Calculated properties

optB86b-vdW predicts that AgOCN [No. 11] has a net magnetic moment of 0.00 μB per formula unit. DFT-r2SCAN predicts that Ga2AgTe3I [No. 8] has a net magnetic moment of 0.00 μB per formula unit.